Computed values

compound; theory; log10 p (cm^-3); dopant chemical potential relative to saturation [eV]
GaAs (dopant: Mg, doping density: 10^17.6/cm³, growth: 600 °C at anion share 0.5); VASP (PBEsol with hybrid band edges); 17.55; -0.105